First-principles data

Q: What does r2SCAN + SOC give for tetragonal Cr2NiRh9 (space group P4/mmm)?
A: The spin magnetisation is 0.13 T.